DFT results

MnCrO3 (manganese chromium oxide) (P-1, No. 2) by r2SCAN+U => total spin moment per formula unit 0.00 μB
Ti7Mn8Sn5 (Cmcm) by r2SCAN => total spin moment per formula unit 2.22 μB